{"compound": "Hg2AsI", "space_group": "R3m, no. 160", "method": "MACE-MPA-0 (machine-learned potential)", "unit cell volume (hexagonal axes, Z = 3) [Å³]": 422.4}
{"compound": "Sr2NiRhO6", "space_group": "I4/m, no. 87", "method": "DFT-r2SCAN", "volume of the unit cell (Z = 2) [Å³]": 237.2}
{"compound": "InBi3Ta4O16", "space_group": "P1, no. 1", "method": "DFT-r2SCAN", "unit-cell volume (Z = 1) [Å³]": 315.7, "volume per atom [Å³]": 13.15}
{"compound": "SrPd2Ag3", "space_group": "Imm2, no. 44", "method": "DFT-r2SCAN", "volume of the unit cell (12 atoms) [Å³]": 235.3}
{"compound": "Ba2Ni4Sn3Bi", "space_group": "P-4m2, no. 115", "method": "DFT-PBEsol", "conventional cell volume [Å³]": 218.5, "number of formula units Z": 1}
{"compound": "Ga2SbTe3", "space_group": "Immm, no. 71", "method": "r2SCAN+rVV10", "cell volume (Z = 2) [Å³]": 327.8}
{"compound": "RhIrCl6", "space_group": "C2", "method": "r2SCAN+rVV10", "volume of the conventional unit cell [Å³]": 351.5, "number of atoms in the cell": 16}
{"compound": "PtCuAl3", "space_group": "P3m1, no. 156", "method": "PET-OMat-S (machine-learned potential)", "cell volume V [Å³]": 78.72, "number of formula units Z": 1}
{"compound": "ZnAl4Sb4S", "space_group": "R3m", "method": "PET-OMat-S (machine-learned potential)", "unit cell volume (hexagonal axes) [Å³]": 853.2, "number of formula units Z": 3}
{"compound": "SnPtO4", "space_group": "P2/m", "method": "DFT-r2SCAN", "volume of the unit cell (6 atoms) [Å³]": 69.35}
{"compound": "Ga4GeBi2Se", "space_group": "I-42m", "method": "r2SCAN+rVV10", "unit cell volume [Å³]": 439.0, "number of atoms in the cell": 16}
{"compound": "CuFe3O6", "space_group": "R3, no. 146", "method": "DFT-r2SCAN", "unit cell volume (hexagonal axes, 30 atoms) [Å³]": 294.3}